At the r2SCAN level, TaTiIr$_6$ (P-6m2, no. 187) shows a unit-cell volume (8 atoms) of 117.2 Å³. At the r²SCAN+rVV10 level, K2ScInI6 (R3) shows a unit-cell volume (hexagonal axes, 30 atoms) of 1286 Å³. At the HSE06 level, barium cadmium tungsten oxide (Ba₂CdWO₆) (R3, no. 146) shows a unit-cell volume (hexagonal axes) of 481.8 Å³ and a number of atoms in the cell of 30. At the r2SCAN level, Mg2PdAu5 (Pbam) shows a unit-cell volume of 269.0 Å³ and a number of formula units Z of 2. According to r²SCAN+U, NbV$_3$O$_6$ (P2$_1$, no. 4) has a unit-cell volume of 215.8 Å³ and a number of formula units Z of 2. At the LDA level, neighborite (sodium magnesium fluoride) shows a unit-cell volume of 214.3 Å³, a number of atoms in the cell of 20 and a volume per atom of 10.71 Å³. According to r²SCAN+D4, NaCuC$_2$ (P4/mmm, no. 123) has a unit-cell volume of 67.16 Å³ and a number of formula units Z of 1. At the r2SCAN level, NaCaIrH$_6$ (F-43m, no. 216) shows a unit-cell volume (36 atoms) of 368.3 Å³. According to PBEsol, TiAu5 (Cmmm) has a unit-cell volume of 201.5 Å³ and a number of atoms in the cell of 12. At the r²SCAN+rVV10 level, Ag$_2$InGaO$_4$ (P-3m1, no. 164) shows a unit-cell volume of 105.4 Å³ and a number of atoms in the cell of 8. According to PBEsol, La$_3$Y$_3$Bi$_3$TeSe$_2$ (Cm, no. 8) has a unit-cell volume (Z = 2) of 712.9 Å³. At the r²SCAN+rVV10 level, uranium trisilicide (Pm-3m, no. 221) shows a unit-cell volume of 63.85 Å³ and a number of formula units Z of 1. At the vdW-DF-cx level, Bi$_2$O$_2$BrCl (Imma, no. 74) shows a unit-cell volume of 468.6 Å³, a number of formula units Z of 4 and a volume per atom of 19.52 Å³. According to PBEsol+D3, Ca3Ga2As4 (C2/c) has a unit-cell volume of 837.5 Å³ and a number of formula units Z of 4. According to OFR2, Zn$_2$Cu (P4/nmm, no. 129) has a unit-cell volume (6 atoms) of 77.67 Å³. At the PET-OMat-S (machine-learned potential) level, Ag2CdSiTe4 (C2) shows a unit-cell volume (16 atoms) of 519.3 Å³ and a volume per atom of 32.46 Å³.